DFT results

| crystal | symmetry | functional | 400–700 nm absorption cross section per volume of a sphere in water in the small-particle limit [μm²/μm³] | 700–1350 nm absorption cross section per volume of a sphere in water in the small-particle limit [μm²/μm³] |
|---|---|---|---|---|
| Al2La3Y | Pmc21 | r²SCAN | 15 | 4.2 |